Simulation summary

At the revTPSS level, orthorhombic Mo2PtCo5 intermetallic [Amm2] (remark: another spin order may be lower) shows a net moment per formula unit of 3.06 μB.

At the r2SCAN level, KVWO6 [Pnma] shows a net moment of 0.00 μB/formula unit.

At the PBE level, orthorhombic ZrP2 (zirconium phosphide) [Pnma] shows a net magnetic moment of 0.00 μB/formula unit.

According to r²SCAN+rVV10, monoclinic YPS4 [P2_1/c] has a magnetic moment per formula unit of 0.00 μB.

At the HSE06 level, BiMgVO5 [P21/c] shows a magnetic moment of 0.00 μB/formula unit.

According to HSE06, monoclinic RbFeSe2 (rubidium iron selenide) [C2/c] has a net moment of 0.00 μB per formula unit.

According to r2SCAN, orthorhombic Sc2Pd8Si3As2 [Cmce] has a magnetic moment of 0.00 μB per formula unit.

At the r²SCAN+rVV10 level, tetragonal KY6O6 (potassium yttrium oxide) [I4/mmm] shows a total magnetic moment per formula unit of 0.00 μB.

According to r2SCAN, cubic TbPt4Ag intermetallic [F-43m] (remark: 4f moments left out) has a net moment of 0.00 μB per formula unit.

According to HSE06, tetragonal BaSnN2 (barium tin nitride) [P4/nmm] has a magnetic moment of 0.00 μB per formula unit.

At the PBEsol+SOC level, tetragonal Co3Cu intermetallic [P4/mmm] (remark: another spin order may be lower) shows a total spin moment per formula unit of 4.77 μB.

According to r2SCAN, tetragonal MoFe3Au3ZnSn [P4mm] (remark: the magnetic order is undecided) has a net magnetic moment per formula unit of 8.16 μB.